## Ag2Ba2SeSF2 [P4mm]
r2SCAN meta-GGA results
energy separation between the two highest valence bands: 0.00 eV

## Cd2BaSb2 [P-3m1]
r2SCAN+rVV10 results
energy separation between the two highest valence bands: 0.00 eV

## C9H11Br2NO2 [P-1]
r2SCAN+rVV10 results
energy separation between the two highest valence bands: 0.26 eV

## C5H4BrNO [Pna2_1]
r2SCAN+rVV10 results
energy separation between the two highest valence bands: 0.00 eV

## RbYSe2O8 [P-3m1]
r2SCAN meta-GGA results
energy separation between the two highest valence bands: 0.00 eV

## CsGeSb [P3m1]
r2SCAN+rVV10 results
energy separation between the two highest valence bands: 1.12 eV

## WBa3O6 [R-3]
r2SCAN meta-GGA results
energy separation between the two highest valence bands: 0.00 eV

## C5H8N10 [P2_1]
r2SCAN+rVV10 results
energy separation between the two highest valence bands: 0.00 eV

## Hg2MgTl3F9 [P-3m1]
r2SCAN meta-GGA results
energy separation between the two highest valence bands: 0.00 eV

## TlCsGeOS2 [C2/m]
r2SCAN+rVV10 results
energy separation between the two highest valence bands: 0.03 eV

## ZrYNaS4 [P2/m]
r2SCAN meta-GGA results
energy separation between the two highest valence bands: 0.00 eV

## SrZr4(AsO4)6 [R-3]
r2SCAN meta-GGA results
energy separation between the two highest valence bands: 0.00 eV